hexagonal NbSeCl in P6₃mc was studied in optB86b-vdW, where its magnetic moment equals 0.00 μB per formula unit.
trigonal CaMn₂As₂ in P-3m1 was studied in r²SCAN, where its magnetic moment equals 0.00 μB per formula unit.
monoclinic HfV₂Co in Cm was studied in r²SCAN, where its magnetic moment equals 0.05 μB per formula unit.
Within r²SCAN+rVV10, tetragonal Tm₂Zr₂O₅Te₂ in I4/mmm (remark: 4f moments left out) is found to have a magnetic moment of 0.00 μB per formula unit.